Calculated properties

| Formula | Space group | Method | Modulus of rigidity (G) [GPa] | Elastic modulus [GPa] |
|---|---|---|---|---|
| hexagonal CsTa₈Si₈N₂₀ | P6̄m2, #187 | r²SCAN | 53 | 136 |